At the r2SCAN level, V2Co21B6 in Fm-3m shows an energy above hull (E_hull) of 40 meV/atom, a cohesive energy of 5.19 eV atom⁻¹, a DOS at EF of 0.71 per eV per atom, a bare Sommerfeld coefficient of 48.4 mJ/(mol K²) and a density of 8.37 g/cm³.
According to r2SCAN, Y4FeBi in C2/c has an energy above hull (E_hull) of 91 meV/atom, a cohesive energy of 4.21 eV atom⁻¹, a DOS at EF of 0.48 per eV per atom, a bare Sommerfeld coefficient of 6.78 mJ/(mol K²), a density of 6.07 g/cm³ and a ΔHf (incl. SOC) of -0.291 eV atom⁻¹.
According to r2SCAN, TiTaRhIr intermetallic in No. 119 has an energy above hull (E_hull) of 69 meV/atom, a cohesive energy of 7.01 eV atom⁻¹, a DOS at EF of 0.80 per eV per atom, a bare Sommerfeld coefficient of 7.56 mJ/(mol K²), a density of 14.19 g/cm³ and a ΔHf (incl. SOC) of -0.709 eV atom⁻¹.
According to r2SCAN, Nd2O2Se in No. 164 has a vibrational entropy at 50 K of 11.5 J/(mol K), a vibrational entropy at 100 K of 41.5 J/(mol K), a vibrational entropy at 200 K of 97.0 J/(mol K), a vibrational entropy at 298 K of 138.0 J/(mol K), a vibrational entropy at 600 K of 219.5 J/(mol K) and a vibrational entropy at 1000 K of 281.5 J/(mol K).
As measured, TaN (phase not stated) has a linear thermal expansion coefficient of 3.6 10⁻⁶/K (300 to 973 K), a heat capacity of 42.09 J/(mol K) (298.15 K) and a standard entropy of 42.7 J/(mol K) (298 K). At the PET-OMAD-S (machine-learned potential) level, theta-TaN shows an isotropically averaged linear thermal expansion coefficient (TEC) at 300 K of 5.435 ppm/K, a thermodynamic Grüneisen parameter γth at 300 K of 1.705, a Cp at 300 K of 38.68 J/(mol K) and a standard entropy at 298.15 K of 37.26 J/(mol K).
At the r2SCAN level, AlSnSbO6 in No. 163 shows an isochoric heat capacity CV at T = 50 K of 11.7 J/(mol K), an isochoric heat capacity CV at T = 100 K of 45.9 J/(mol K), an isochoric heat capacity CV at T = 200 K of 112.5 J/(mol K), an isochoric heat capacity CV at T = 298 K of 155.7 J/(mol K), an isochoric heat capacity CV at T = 600 K of 202.5 J/(mol K) and an isochoric heat capacity CV at T = 1000 K of 216.0 J/(mol K).
According to r2SCAN, harmonic, at constant volume, MgTiSb2O8 in No. 65 has a harmonic heat capacity CV at 298 K (r2SCAN) of 215 J/(mol K).
According to a learned potential, harmonic, at constant volume, on a structure that the potential relaxed and DFT didn't, D03-ordered Fe3Al has a harmonic heat capacity at 298 K by a learned potential of 89.2 J/(mol K).
At the PBEsol+DMFT level, TiCo2Al2 in R3m (-2% uniaxial strain along [0001]) shows an electronic specific-heat coefficient γ of 24.340 mJ/(mol K²).
At the PBEsol+DMFT level, Zr8Fe3Pt intermetallic in No. 21 shows an electronic specific-heat coefficient γ of 33.49 mJ/(mol K²).
At the r2SCAN level, BaGa2O3S in No. 44 shows an isochoric heat capacity CV at T = 50 K of 37.1 J/(mol K), an isochoric heat capacity CV at T = 100 K of 76.3 J/(mol K), an isochoric heat capacity CV at T = 200 K of 120.4 J/(mol K), an isochoric heat capacity CV at T = 298 K of 142.1 J/(mol K), an isochoric heat capacity CV at T = 600 K of 164.5 J/(mol K) and an isochoric heat capacity CV at T = 1000 K of 170.8 J/(mol K).
At the r2SCAN level, BaPt2Al3 intermetallic in No. 12 shows an energy above hull (E_hull) of 60 meV/atom, a cohesive energy of 4.94 eV atom⁻¹, a DOS at EF of 0.38 per eV per atom, a bare Sommerfeld coefficient of 5.34 mJ/(mol K²), a density of 7.93 g/cm³ and a ΔHf (incl. SOC) of -0.893 eV atom⁻¹.
According to PBEsol+DMFT at 600 K with a fixed double counting, the scandium cobalt germanide Sc6Co2Ge in No. 71 has a share of the density of states projected onto magnetic ions at the poorer gap edge in dynamical mean-field theory (0 if there is no gap or a wide band sets it) of 0.00 % and an electronic heat capacity coefficient by DMFT of 10.89 mJ/(mol K²).
According to PBEsol+DMFT, the (101) surface of TaRh in P4/mmm (4.6 Å film) has an electronic specific-heat coefficient γ of 6.574 mJ/(mol K²).
According to r2SCAN, NaBa4Sb3O12 in No. 229 has an isochoric heat capacity CV at T = 50 K of 88 J/(mol K), an isochoric heat capacity CV at T = 100 K of 210 J/(mol K), an isochoric heat capacity CV at T = 200 K of 346 J/(mol K), an isochoric heat capacity CV at T = 298 K of 408 J/(mol K), an isochoric heat capacity CV at T = 600 K of 470 J/(mol K) and an isochoric heat capacity CV at T = 1000 K of 488 J/(mol K).
According to r2SCAN, WPt8 intermetallic in No. 139 has an energy above hull (E_hull) of 0.0 meV/atom, a cohesive energy of 6.14 eV atom⁻¹, a DOS at EF of 0.86 per eV per atom, a bare Sommerfeld coefficient of 18.27 mJ/(mol K²), a density of 21.07 g/cm³ and a ΔHf (incl. SOC) of -0.188 eV atom⁻¹.
At the r2SCAN level, Ga3NP2 in No. 44 shows a softest optical mode frequency at q = 0 (negative if unstable) of 126.4 cm⁻¹, an isotropically averaged linear thermal expansion coefficient (TEC) at 300 K of 5.374 ppm/K, a thermodynamic Grüneisen parameter γth at 300 K of 0.867, a Cp at 300 K of 124.68 J/(mol K) and a standard entropy at 298.15 K of 136.80 J/(mol K).
At the r2SCAN level, Ba4Pd2Cu in Cm shows an energy above hull (E_hull) of 59 meV/atom, a cohesive energy of 3.22 eV atom⁻¹, a DOS at EF of 0.52 per eV per atom, a bare Sommerfeld coefficient of 8.61 mJ/(mol K²) and a density of 5.42 g/cm³.
According to r2SCAN, MgNiPt2 intermetallic in No. 65 has an energy above hull (E_hull) of 41 meV/atom, a cohesive energy of 4.93 eV atom⁻¹, a DOS at EF of 0.59 per eV per atom, a bare Sommerfeld coefficient of 5.52 mJ/(mol K²), a density of 13.93 g/cm³ and a ΔHf (incl. SOC) of -0.477 eV atom⁻¹.
According to r2SCAN, Ca2MgCu3Sn4 intermetallic in No. 115 has an energy above hull (E_hull) of 50 meV/atom, a cohesive energy of 3.39 eV atom⁻¹, a DOS at EF of 0.38 per eV per atom, a bare Sommerfeld coefficient of 9.0 mJ/(mol K²), a density of 5.80 g/cm³ and a ΔHf (incl. SOC) of -0.334 eV atom⁻¹.
According to r2SCAN, Ti2Al intermetallic in No. 62 has an energy above hull (E_hull) of 9 meV/atom, a cohesive energy of 4.66 eV atom⁻¹, a DOS at EF of 0.53 per eV per atom, a bare Sommerfeld coefficient of 3.72 mJ/(mol K²) and a density of 4.08 g/cm³.
In experiments on Mg2SiO4 (Fd-3m), the heat capacity is 114 J/(mol K) (ringwoodite (γ), 298 K, calorimetry). At the r2SCAN, harmonic, at constant volume level, gamma-Mg2SiO4 shows a harmonic heat capacity CV at 298 K (r2SCAN) of 114.1 J/(mol K).
At the r2SCAN level, ZnPt3O6 in Cmmm shows an isochoric heat capacity CV at T = 50 K of 30 J/(mol K), an isochoric heat capacity CV at T = 100 K of 75 J/(mol K), an isochoric heat capacity CV at T = 200 K of 140 J/(mol K), an isochoric heat capacity CV at T = 298 K of 182 J/(mol K), an isochoric heat capacity CV at T = 600 K of 228 J/(mol K) and an isochoric heat capacity CV at T = 1000 K of 241 J/(mol K).
At the r2SCAN level, SrPtAl intermetallic in No. 62 shows an energy above hull (E_hull) of 56 meV/atom, a cohesive energy of 4.58 eV atom⁻¹, a DOS at EF of 0.48 per eV per atom, a bare Sommerfeld coefficient of 3.39 mJ/(mol K²), a density of 7.54 g/cm³ and a ΔHf (incl. SOC) of -0.868 eV atom⁻¹.